DFT results

Calculations on Ru<sub>2</sub>P<sub>2</sub>O<sub>7</sub> (space group P-31m) with r2SCAN yield a volume of the unit cell of 137.2 Å³ and a number of formula units Z of 1.

With r2SCAN+rVV10, we obtain for SeO (space group Fmm2) a volume of the unit cell (8 atoms) of 127.1 Å³.